{"compound": "alpha-CdSO₄", "method": "DFT (PBE)", "unit cell volume (12 atoms) [Å³]": 156.4}
{"compound": "CsSc₉Ir₈Pt₄Al₅Te₂", "space_group": "Pmmm", "method": "r2SCAN meta-GGA", "unit cell volume [Å³]": 546.1, "number of formula units Z": 1}
{"compound": "NaAuTe", "space_group": "F-43m", "method": "HSEsol", "unit cell volume (Z = 4) [Å³]": 289.1}
{"compound": "Ta2Mo2CN", "space_group": "Pm", "method": "optPBE-vdW", "unit cell volume (Z = 1) [Å³]": 79.60, "volume per atom [Å³]": 13.27}
{"compound": "LaTiCu₂Ga", "space_group": "I-4m2", "method": "HISS", "remark": "doubtful: it relaxed to a cell whose proportions differ from the given one's by over 8%", "unit cell volume (Z = 2) [Å³]": 189.6, "volume per atom [Å³]": 18.96}
{"compound": "CaSr₃S₄", "space_group": "P4/mmm", "method": "SevenNet-l3i5 (machine-learned potential)", "unit cell volume [Å³]": 214.5, "number of atoms in the cell": 8, "volume per atom [Å³]": 26.81}
{"compound": "Ti2Br4ICl", "space_group": "Pm", "method": "DFT-LDA", "unit cell volume [Å³]": 208.9, "number of formula units Z": 1}
{"compound": "HfZrTi2Ge4Si4", "space_group": "C222", "method": "r2SCAN meta-GGA", "unit cell volume [Å³]": 385.0, "number of formula units Z": 2}
{"compound": "Fr₂NaGaCl₆", "space_group": "Fm-3m", "method": "DFT (PBEsol)", "unit cell volume (Z = 4) [Å³]": 1111}
{"compound": "NiPd", "space_group": "R-3m", "method": "EAM (force field)", "unit cell volume (hexagonal axes) [Å³]": 79.21, "number of formula units Z": 3}
{"compound": "Pd₇AgGa₂", "space_group": "I4/mmm", "method": "r2SCAN meta-GGA", "unit cell volume [Å³]": 320.0, "number of atoms in the cell": 20, "volume per atom [Å³]": 16.00}
{"compound": "SnSi₃", "space_group": "Cm", "method": "HSE06 hybrid DFT", "unit cell volume [Å³]": 372.8, "number of formula units Z": 4}
{"compound": "GeSi₂N₄", "space_group": "Imma", "method": "DFT (PBE)", "unit cell volume (Z = 4) [Å³]": 252.7}
{"compound": "InRhBr₆", "space_group": "C2", "method": "r2SCAN+D3(BJ)", "unit cell volume (Z = 2) [Å³]": 459.0, "volume per atom [Å³]": 28.69}
{"compound": "AuCdIn8", "space_group": "C222", "method": "DFT (PBE)", "unit cell volume (20 atoms) [Å³]": 543.3}
{"compound": "aragonite-type PbCO₃", "method": "PET-MAD (a learned potential that was trained on r2SCAN), at its own relaxed structure and not DFT's", "unit cell volume (20 atoms) [Å³]": 271.4, "volume per atom [Å³]": 13.57}